First-principles data

| formula | symmetry | functional | distance to the convex hull [meV atom⁻¹] | E<sub>coh</sub> [eV atom⁻¹] | total DOS at the Fermi energy [per eV per atom] | γ<sub>band</sub> [mJ/(mol K²)] | density [g/cm³] | SOC-corrected formation energy [eV atom⁻¹] |
|---|---|---|---|---|---|---|---|---|
| Sr2AgHfS5 | Cmc21 | r²SCAN | 87 | 4.71 | 0.31 | 6.57 | 4.96 | -1.648 |